Researchers measured NaNbS2 (P63/mmc, Z = 2) and found that its unit-cell volume is 140 Å³.

When MgF2 (sellaite, rutile type, P42/mnm, Z = 2) is measured, the unit-cell volume is 65 Å³.